## cubic Al<sub>4</sub>MgO<sub>8</sub>Zn [F-43m]
PET-OMAD-S (machine-learned potential) results
cell volume: 532.3 Å³
number of formula units Z: 4

## TaB2 [I41/amd]
MACE-MPA-0 (machine-learned potential) results
cell volume (Z = 4): 109.3 Å³

## monoclinic NbTa<sub>5</sub>W<sub>6</sub> [Cm]
DFT (LDA) results
cell volume (Z = 2): 388.7 Å³
volume per atom: 16.19 Å³

## tetragonal Ba<sub>2</sub>MoNZn [P4/mmm]
DFT (LDA) results
remark: doubtful
cell volume: 122.5 Å³
number of atoms in the cell: 5

## hexagonal Ge<sub>2</sub>LaRu<sub>3</sub> [P6/mmm]
DFT-PBEsol results
cell volume (Z = 1): 102.9 Å³

## orthorhombic InV<sub>2</sub> [Cmcm]
DFT-r2SCAN results
cell volume (12 atoms): 189.6 Å³

## RuPtNi4Si6 [#121]
DFT-r2SCAN results
cell volume: 322.3 Å³
number of formula units Z: 2
volume per atom: 13.43 Å³

## monoclinic AlGa<sub>2</sub>P<sub>3</sub> [Cm]
DFT-PBEsol results
cell volume (24 atoms): 485.3 Å³

## tetragonal Se<sub>2</sub>Y [P4/nmm]
DFT-r2SCAN results
cell volume: 137.7 Å³
number of formula units Z: 2
volume per atom: 22.95 Å³

## orthorhombic LiNa<sub>5</sub>S<sub>6</sub> [Amm2]
DFT-r2SCAN results
cell volume: 515.4 Å³
number of atoms in the cell: 24

## monoclinic CF<sub>8</sub>Sn [Pc]
r2SCAN+rVV10 results
cell volume: 269.0 Å³
number of atoms in the cell: 20
volume per atom: 13.45 Å³

## monoclinic ordered Zr<sub>0.5</sub>Ti<sub>0.5</sub>Si<sub>2</sub> [C2/m]
SevenNet-0 (machine-learned potential) results
cell volume: 373.4 Å³
number of atoms in the cell: 24
volume per atom: 15.56 Å³

## tetragonal GdGePt<sub>3</sub> [P4mm]
OFR2 results
cell volume (Z = 1): 92.33 Å³

## tetragonal CHf<sub>2</sub>N [I4<sub>1</sub>/amd]
DFT-r2SCAN results
cell volume (16 atoms): 192.8 Å³

## tetragonal Mg<sub>2</sub>O<sub>4</sub>SnZn [I4mm]
DFT-PBEsol results
cell volume: 186.0 Å³
number of atoms in the cell: 16

## tetragonal AgCuGaInTe<sub>4</sub> [I-4]
r2SCANh results
cell volume (16 atoms): 486.1 Å³
volume per atom: 30.38 Å³